Computed values

- Pt3Ni2Al (space group Cmmm): GGA-PBEsol net magnetic moment μ 0.20 Bohr magnetons per atom
- C3H5Cl3MnN2 (space group C2/c): r2SCAN+rVV10 net magnetic moment μ 0.00 Bohr magnetons per atom
- VFe3Pt4 (space group Pmma): r²SCAN net magnetic moment μ 1.10 Bohr magnetons per atom
- ordered Sr0.5Ca0.5O2 (space group P2_1/c): HSEsol net magnetic moment μ 0.00 Bohr magnetons per atom
- Co7LiCu4 (space group Pmm2): r²SCAN net magnetic moment μ 1.02 Bohr magnetons per atom
- BaSrHgSn (space group P4/nmm): r²SCAN net magnetic moment μ 0.00 Bohr magnetons per atom
- Ti2IrPt (space group Cmmm): r²SCAN net magnetic moment μ 0.00 Bohr magnetons per atom
- CsLuW2O8 (space group P-3m1): r²SCAN net magnetic moment μ 0.00 Bohr magnetons per atom